Computed values

Pt3Ni2 in #12; DFT-r2SCAN; unit cell volume: 136.4 Å³; number of formula units Z: 2
Ir2Si in #194; DFT (LDA); cell volume V (6 atoms): 80.06 Å³; volume per atom: 13.34 Å³
MoTaNbC3 in #164; DFT-PBEsol; cell volume V (Z = 2): 128.4 Å³
Cd3GeI8 in #166; DFT (LDA); cell volume (hexagonal axes, 36 atoms): 1213 Å³
La2S3 (dilanthanum trisulfide) in #62; vdW-DF3-opt2; unit cell volume (20 atoms): 491.6 Å³
CsRbLi4Cl6 in C2/m; DFT-PBE; cell volume (Z = 2): 587.2 Å³
ZnS (zinc monosulfide) in #186; DFT-PBEsol; cell volume V (Z = 14): 538.6 Å³; volume per atom: 19.23 Å³
Ni8Al4BiSb3 in #8; PET-OMat-S (machine-learned potential); unit cell volume: 481.6 Å³; number of atoms in the cell: 32; volume per atom: 15.05 Å³